First-principles data

crystal, symmetry, case, method, remark, result, observed
C11H10N2O, Cc, -, r²SCAN+rVV10, -, electron density of states mass 7.7 m_e; effective density of conduction states at 300 K 5.3e+20 per cm³; distance to the next conduction band 0.03 eV; hole mass 8.4 m_e; hole density of states mass 8.6 m_e; effective density of valence states at 300 K 6.3e+20 per cm³, -
C14H28N12O10, P-1, -, r²SCAN+rVV10, -, electron density of states mass 3.4 m_e; effective density of conduction states at 300 K 1.6e+20 per cm³; distance to the next conduction band 0.06 eV; hole mass 8.4 m_e; hole density of states mass 9.4 m_e; effective density of valence states at 300 K 7.3e+20 per cm³, -
BaBi2Ga2O7, C2, -, r²SCAN, -, "electrons per atom (filled shells, Ba 5p) 5.9; band centre from the valence band top (filled shells, Ba 5p) -10.25 eV; electrons per atom (filled shells, Bi 6s) 1.6; band centre from the valence band top (filled shells, Bi 6s) -7.85 eV; electrons per atom (filled shells, Bi 6p) 1.5; band centre from the valence band top (filled shells, Bi 6p) -2.80 eV", -
Ru2Ir, Cmcm, "wavelength: 633, thickness: 10", "PBEsol, from the optical spectrum", -, plasma energy of the free electrons 6.80 eV, -
Li4Zn2SnGe, P-4m2, -, HSE, -, calculated band gap with spin-orbit coupling 0.00 eV, -
ordered Ba0.5Sr0.5Si2, C222_1, -, r²SCAN, -, wavelength (dip in reflectance) 700 nm; reflectance (dip in reflectance) 48 %, -
Fe2SiO3Se, Cmcm, -, r²SCAN+rVV10, -, largest atomic moment 3.20 μB; magnetisation 0.00 T; lead of parallel spins over the best other order -86 meV per magnetic atom, -
Lu2Mn2O7, Fd-3m, at 300 K, r²SCAN+U, -, median free path (heat carriers) 64 nm; median speed (heat carriers) 3.5 km/s; median lifetime (heat carriers) 16 ps, -
Cs4TlI4Cl, I4, -, r²SCAN+SOC, -, mean electron effective mass 2.03 m_e, -
RbMgRuCl6, P312, -, HSE, -, calculated band gap 2.18 eV, -
La3Ni2Pt7, R-3m, -, r²SCAN, "metallic, and in good metals electrons carry most of the heat", bulk over shear modulus 2.63; longitudinal sound speed 4.15 km/s; transverse sound speed 2.08 km/s; mean sound speed 2.34 km/s; Debye temperature 263 K; minimum lattice thermal conductivity 0.66 W/(m K), -
Ba3NpTi2O9, P-3m1, -, r²SCAN, -, formation energy -3.40 eV/atom, -
GaGeO3, P-31m, -, r²SCAN shifted to the HSE06 gap, -, refractive index at 589 nm (across c) 1.89; refractive index at 589 nm (along c) 1.95, -
Fe3Rh3Pd2, Immm, -, r²SCAN, -, mean Bader charge (Fe) 0.73 e; mean Bader charge (Rh) -0.54 e; mean Bader charge (Pd) -0.29 e, -
Sr2MgCu4Ga3, P-4m2, -, r²SCAN, -, unscreened plasma energy of free electrons 4.88 eV; least unscreened plasma energy over polarisations 3.94 eV; lowest plasmon 12.07 eV; plasmonic quality −ε1/ε2 at 633 nm 0.97; sunlight absorbed by an opaque piece 29 %; daylight through a 10 nm film 36 %, -
Cu6GeO8, Fm-3m, at a pressure of 6 GPa, PBEsol+DMFT, -, largest lasting moment of a d shell in the paramagnet 0.785 μB; largest instantaneous moment of a d shell 0.918 μB, -
Cs3AsS3, R3m, -, PET-MAD-S 1.6+D3(BJ) (machine-learned potential), -, volume 34.2 Å³/atom, -
Zr4Fe3Ru, P4/mmm, -, r²SCAN, -, log moment slope with log volume 3.09; hydrostatic bulk modulus 142 GPa, -
MgAu2O4, I4_1/a, -, r²SCAN, -, electron density of states mass 4.1 m_e; effective density of conduction states at 300 K 2.1e+20 per cm³; distance to the next conduction band 0.43 eV; hole mass 0.90 m_e; hole density of states mass 4.8 m_e; effective density of valence states at 300 K 2.6e+20 per cm³, -
Ba5Sb2O2, P4/mmm, -, r²SCAN+rVV10, without LO-TO splitting, highest zone-center phonon frequency 359 cm-1, -
In2Cr2F7, Cmmm, -, r²SCAN+U, -, "electrons per atom (filled shells, F 2p) 5.6; band centre from the Fermi level (filled shells, F 2p) -6.74 eV", -
ordered Cd0.6Hg0.4S, R3m, -, DFT-LDA, doubtful: the gap is so narrow that the bands may be crossed or inverted, calculated smallest direct gap 0.018 eV, -
La4MgMo2O12, R-3, -, HSE, -, calculated band gap 1.77 eV, -
CaB2O4, Cccm, -, HISS+SOC, doubtful, hole mass (harmonic mean over directions) 1.260 m_e, -
TiPd3Au4, Immm, -, r²SCAN, -, mean Bader charge (Ti) 1.63 e; mean Bader charge (Pd) -0.24 e; mean Bader charge (Au) -0.23 e, -
tetragonal WO3(001) deposited on cubic SrTiO3(100), -, -, r²SCAN+rVV10 with HSE06 band edges, -, valence offset (film less substrate) 0.512 eV; conduction offset (film less substrate) -1.16 eV, -
MgTiNiIr, F-43m, -, r²SCAN, -, log moment slope with log volume 5.39; hydrostatic bulk modulus 170 GPa, -
orthorhombic CdP2, -, -, r²SCAN+rVV10, -, density 4.18 g/cm³; energy above competing phases -29 meV/atom; cohesive energy 2.98 eV/atom, "density = 4.19 g/cm³ (α, single crystal, directly measured density)"
C6H6ClN, Pnma, -, r²SCAN+rVV10, -, hole mass (along a) 1.7 m_e; hole mass (along c) 1.7 m_e; hole mass (along b) 23 m_e, -
RbBiSnBr6, P312, -, r²SCAN+rVV10, -, calculated band gap 2.68 eV, -
CuHfVO5, P1, -, r²SCAN, -, net magnetic moment 0.00 μB/atom, -
Ca3Pd3Ga8, Immm, -, r²SCAN, -, absorption of a small sphere in water (400 to 700 nm) 14 μm²/μm³; absorption of a small sphere in water (700 to 1350 nm) 4.9 μm²/μm³, -